Calculated properties

r2SCAN predicts that Zr4SiC2 [P6_3/mmc, No. 194] has a density of 5.92 g/cc, a signed distance to the hull of all other phases (positive above) of 178 meV per atom, a cohesive energy of 6.86 eV/atom and a DOS at the Fermi level of 0.43 per eV per atom. r2SCAN+U gives CrFeCu2O4 [P2/m, No. 10] a density of 5.54 g/cc. r2SCAN predicts that AlGa2As3 [I-4m2, No. 119] has a density of 4.75 g/cc, a signed distance to the hull of all other phases (positive above) of 3 meV per atom and a cohesive energy of 3.49 eV/atom. a learned potential predicts that Si0.55Al0.29Y0.16O1.775 glass has a density of 2.837 g/cc, an atom density of 71.954 atoms/nm³ and an average cation CN of 4.448. r2SCAN gives Y6CN2 [C2/m, No. 12] a density of 4.89 g/cc, a signed distance to the hull of all other phases (positive above) of 51 meV per atom, a cohesive energy of 5.62 eV/atom and a DOS at the Fermi level of 0.56 per eV per atom. r2SCAN+rVV10 gives In5Se5Br [Pmn2_1, No. 31] a density of 5.91 g/cc, a signed distance to the hull of all other phases (positive above) of 5 meV per atom and a cohesive energy of 3.25 eV/atom. PBEsol gives SnZnSeTe [I-4m2, No. 119] a density of 6.546 g/cc, an average nearest-neighbor distance of 2.820 angstrom, a unit-cell parameter a of 5.846 angstrom, a unit-cell parameter c of 11.60 angstrom and an avg. NN distance at the Zn site (6 neighbors) of 2.917 angstrom. r2SCAN predicts that amorphous Fe53Co34Zr13 (remark: a learned potential made the glass; some cells are partly ordered) has a density of 7.87 g/cc. r2SCAN+rVV10 gives GaYTe [P4/nmm, No. 129] a density of 6.16 g/cc, a signed distance to the hull of all other phases (positive above) of 237 meV per atom, a cohesive energy of 4.26 eV/atom and a DOS at the Fermi level of 0.36 per eV per atom. r2SCAN+rVV10 gives SrPb2S3 [C2/m] a density of 6.21 g/cc, a signed distance to the hull of all other phases (positive above) of 14 meV per atom and a cohesive energy of 4.17 eV/atom. r2SCAN+rVV10 gives AgZn2AlSe4 [I-4] a density of 5.17 g/cc, a signed distance to the hull of all other phases (positive above) of 20 meV per atom and a cohesive energy of 3.39 eV/atom. r2SCAN predicts that AlMnVC [P-3m1, No. 164] has a density of 5.20 g/cc. r2SCAN predicts that Ga6InP3NSb3 [Cm, No. 8] has a density of 5.260 g/cc, an average nearest-neighbor distance of 2.334 angstrom, a unit-cell parameter a of 13.39 angstrom, a cell length b of 3.986 angstrom, a unit-cell parameter c of 11.95 angstrom and a ∠(a, c) of the conventional cell of 95.29 °. r2SCAN gives NiBaC [P3, No. 143] a density of 4.90 g/cc, a signed distance to the hull of all other phases (positive above) of 99 meV per atom, a cohesive energy of 4.79 eV/atom and a DOS at the Fermi level of 0.48 per eV per atom. r2SCAN gives PtIrCoFe [P4/mmm, No. 123] a density of 15.63 g/cc, a signed distance to the hull of all other phases (positive above) of 36 meV per atom, a cohesive energy of 5.72 eV/atom and a DOS at the Fermi level of 0.49 per eV per atom. r2SCAN predicts that Nb3N2 [P-31m, No. 162] has a density of 8.25 g/cc, a signed distance to the hull of all other phases (positive above) of 33 meV per atom, a cohesive energy of 6.91 eV/atom and a DOS at the Fermi level of 0.41 per eV per atom. r2SCAN predicts that Zn3SSe2 [P3m1, No. 156] has a density of 4.939 g/cc, an average nearest-neighbor distance of 2.395 angstrom, a unit-cell parameter a of 3.940 angstrom, a unit-cell parameter c of 19.31 angstrom and an avg. NN distance at the Zn site (4 neighbors) of 2.414 angstrom. r2SCAN+rVV10 gives amorphous As11Se61Te28 a density of 4.861 g/cc, a mean coordination number of 2.194 and an average bond distance of 2.522 angstrom. r2SCAN+rVV10 gives SnAuRbSe3 [P4cc, No. 103] a density of 5.88 g/cc, a signed distance to the hull of all other phases (positive above) of -13 meV per atom and a cohesive energy of 3.36 eV/atom. r2SCAN gives Cu4Si3 [P-4m2] a density of 5.89 g/cc, a signed distance to the hull of all other phases (positive above) of 57 meV per atom, a cohesive energy of 4.23 eV/atom and a DOS at the Fermi level of 0.21 per eV per atom. r2SCAN predicts that CaLa3Al2 [Pmc21] has a density of 4.62 g/cc. r2SCAN predicts that SnBa3O5 [Immm, No. 71] (non-spin-polarized) has a density of 6.38 g/cc and a cohesive energy of 5.22 eV/atom. r2SCAN predicts that In2TiGe [P6_3/mmc, No. 194] has a density of 6.77 g/cc, a signed distance to the hull of all other phases (positive above) of 291 meV per atom, a cohesive energy of 3.38 eV/atom and a DOS at the Fermi level of 0.58 per eV per atom. r2SCAN+U+rVV10 gives SnMnZn2O6 [P-1, No. 2] a density of 6.04 g/cc and a signed distance to the hull of all other phases (positive above) of 56 meV per atom. r2SCAN+rVV10 predicts that Ti4Nb2ZnSb [Pmmm] has a density of 6.83 g/cc, a cohesive energy of 4.94 eV/atom and a DOS at the Fermi level of 0.896 per eV per atom. r2SCAN gives SnPd2Pa [Fm-3m, No. 225] a density of 11.69 g/cc, a cohesive energy of 5.08 eV/atom and a DOS at the Fermi level of 0.47 per eV per atom. r2SCAN predicts that YGaF6 [R-3] has a density of 3.776 g/cc, an average nearest-neighbor distance of 1.924 angstrom, a unit-cell parameter a of 5.421 angstrom, a unit-cell parameter c of 14.13 angstrom and an avg. NN distance at the Y site (6 neighbors) of 2.177 angstrom. r2SCAN+rVV10 predicts that Ti0.55Hf0.27Al0.18O1.91 glass (remark: a learned potential made the glass) has a density of 5.50 g/cc. r2SCAN+U gives CoCu6O8 [Fm-3m, No. 225] a density of 5.18 g/cc. r2SCAN+rVV10 gives amorphous Si64P23Al13 oxide (remark: a learned potential made the glass) a density of 2.330 g/cc, a Young's modulus of 62.685 GPa, a mean coordination of the cations of 4.035, an average bond distance of 1.620 angstrom and an energy of formation from the elements of -2.805 eV/atom. When WO2 (P21/c) is measured, the density is 11.05 g/cm³. r2SCAN+U gives monoclinic WO2 [P21/c] a density of 10.56 g/cc. r2SCAN+rVV10 gives KSc4Zr4Nb2C9F2 [R3m] a density of 5.36 g/cc, a signed distance to the hull of all other phases (positive above) of 37 meV per atom and a DOS at the Fermi level of 0.12 per eV per atom.